{"compound": "Y-Mo-Al compound Y2MoAl3", "space_group": "R-3m", "method": "r²SCAN", "magnetic moment [μB per atom]": 0.00}
{"compound": "Ca-Sc-Zn compound CaScZn4", "space_group": "Pmmm", "system": "-1% biaxial strain parallel to (001)", "method": "HSE06", "lowest zone-centre optic mode frequency (negative when imaginary) [1/cm]": 89.27}
{"compound": "cesium cadmium triiodide", "space_group": "C2/m", "method": "r²SCAN+rVV10", "Cs 5p orbital occupancy per atom": 6.0, "cesium 5p band centre (filled states only, valence band top at zero) [eV]": -7.35, "Cd 4d orbital occupancy per atom": 10, "cadmium 4d band centre (filled states only, valence band top at zero) [eV]": -7.72, "I 5p orbital occupancy per atom": 5.6, "iodine 5p band centre (filled states only, valence band top at zero) [eV]": -1.15}
{"compound": "Ba-In compound BaIn2", "space_group": "Imma", "system": "(001) plane strained biaxially by +1.5%, remaining dimensions unchanged", "method": "r²SCAN", "lowest zone-centre optic mode frequency (negative when imaginary) [1/cm]": 58.98}
{"compound": "Sc-Ir-Pt compound Sc6Ir5Pt", "space_group": "Cmmm", "method": "r²SCAN", "minimum Sc–Ir interatomic distance [angstrom]": 2.78, "minimum Sc–Pt interatomic distance [angstrom]": 2.80}
{"compound": "Sc2GeN", "space_group": "P63/mmc", "method": "r²SCAN", "average volume per atom [Å³ per atom]": 15.3}
{"compound": "NbRhSb (niobium rhodium antimonide)", "space_group": "F-43m", "system": "(111) surface, Sb-terminated, with Rh beneath and, on the other side, Nb-terminated, with Rh beneath", "method": "r²SCAN", "mean E_surf [J/m²]": 1.10, "azimuthally averaged mean surface stress (tensile > 0) [N/m]": 2.1}
{"compound": "AgTa3O8 (silver tantalum oxide)", "space_group": "Ibam", "method": "DD-RSH-CAM with spin-orbit coupling", "computed Eg^dir − Eg (DD-RSH-CAM) [eV]": 0.00}
{"compound": "EuClF", "space_group": "P4/nmm", "method": "r²SCAN shifted to the HSE06 gap", "threshold energy for direct absorption of 1 per micrometer [eV]": 3.25, "computed excess of the optical onset over the energy gap [eV]": 0.13, "threshold energy for direct absorption of 10 per micrometer [eV]": 4.47, "direct absorption coefficient at 589 nm [per μm]": 0.00, "ideal solar conversion efficiency of a 0.5 micron thick PV cell without phonon-assisted absorption [%]": 2.4}
{"compound": "K2LiNp2S6 (potassium lithium neptunium sulfide)", "space_group": "C2/m", "method": "r²SCAN+rVV10 shifted to the HSE06 gap", "refractive index at 18° from [001] at a wavelength of 589 nm": 2.38, "n(589 nm) at 27° from the b axis": 2.53, "refractive index at 589 nm for light polarized at 21° to a": 2.78}
{"compound": "cesium lead bromide", "space_group": "P4/mbm", "method": "r²SCAN+rVV10", "elastic modulus c11 [GPa]": 27.9, "elastic modulus c12 [GPa]": 19.1, "elastic modulus c13 [GPa]": 14.4, "elastic modulus c33 [GPa]": 54.4, "elastic modulus c44 [GPa]": 5.5, "elastic modulus c66 [GPa]": 14.4}
{"compound": "Cs3ThF7 (cesium thorium fluoride)", "space_group": "Cm", "method": "r²SCAN shifted to the HSE06 gap", "threshold energy for direct absorption of 1 per micrometer [eV]": 8.25, "computed excess of the optical onset over the energy gap [eV]": 0.41, "threshold energy for direct absorption of 10 per micrometer [eV]": 9.29, "direct absorption coefficient at 589 nm [per μm]": 0.00, "ideal solar conversion efficiency of a 0.5 micron thick PV cell without phonon-assisted absorption [%]": 0.0}
{"compound": "Nb-Mo-Pt-Al compound NbMoPtAl5", "space_group": "Pmm2", "method": "HSE06", "electronic density of states near the Fermi level (within about 0.2 eV) [states/eV per atom]": 0.307}
{"compound": "chalcopyrite InGaSb2", "system": "electrons", "method": "r²SCAN + spin-orbit coupling", "remark": "The undoped crystal's own electrons and holes change the coefficient by 10 μV/K or more up to 10¹⁸ per cm³ at 600 K and up to 10¹⁹ at 900 K, and the second set's often at heavier doping and lower temperature too. Those values hang on the gap, and on giving electrons and holes the same relaxation time. r2SCAN usually makes a gap too narrow. HSE06 gives these bands a gap of 0.39 eV", "maximum S²σ/τ at 300 K for abs(S) ≥ 100 μV/K [×10¹⁰ W/(m K² s)]": 0.34}
{"compound": "Na4Ge2Se5", "space_group": "P-1", "method": "r²SCAN+rVV10 shifted to the HSE06 gap", "refractive index n for 589 nm light polarised nearly perpendicular to (010)": 2.40, "refractive index n at 589 nm for polarisation normal to (100)": 2.60, "RI at 589 nm (along c)": 2.62}
{"compound": "Ru3Ge4As3", "space_group": "Im-3m", "method": "HSE06", "computed band gap [eV]": 0.39}
{"compound": "Ba-Sr-Zn compound Ba2Sr5Zn", "space_group": "Pbam", "method": "r²SCAN", "minimum Sr–Zn interatomic distance [angstrom]": 3.48, "minimum Ba–Zn interatomic distance [angstrom]": 3.53, "shortest Sr–Sr bond length [angstrom]": 4.13}
{"compound": "Ca4SbS2", "space_group": "Cmcm", "method": "r²SCAN+rVV10", "spacing between the uppermost valence band and the next one of like spin [eV]": 0.00}
{"compound": "Hf-Ni-Ga compound HfNiGa", "space_group": "P-62c", "method": "r²SCAN", "plasma frequency ωp [eV]": 2.24, "rms Fermi velocity ⟨v_F²⟩^(1/2) [×10⁵ m/s]": 3.03, "ρ0λ product [×10⁻¹⁶ Ω m²]": 33.2, "smallest principal plasma frequency [eV]": 0.87, "largest intraband plasma frequency [eV]": 3.67, "ρλ product along the best axis [×10⁻¹⁶ Ω m²]": 13.1}
{"compound": "Ni6Sn2P (nickel tin phosphide)", "space_group": "P-62m", "method": "r²SCAN", "minimum Ni–P interatomic distance [angstrom]": 2.22, "minimum Ni–Sn interatomic distance [angstrom]": 2.53}
{"compound": "CsLi2Sb (cesium lithium antimonide)", "space_group": "Pmmn", "method": "r²SCAN", "remark": "doubtful", "directional harmonic mean hole mass ⟨1/mh*⟩⁻¹ [mₑ]": 0.401}
{"compound": "Sr5As2P6", "space_group": "C2/m", "method": "HSE06 + spin-orbit coupling", "intrinsic conductivity normalised by the relaxation time τ at 900 K [×10¹⁸ per Ω m s]": 0.00026}
{"compound": "Fe5Al3", "space_group": "Im-3m", "system": "+2% biaxial strain in the (001) plane", "method": "HSE06", "computed band gap [eV]": 0.00}
{"compound": "AgCuAsS4", "space_group": "I-4", "method": "HSE06", "computed band gap [eV]": 0.50}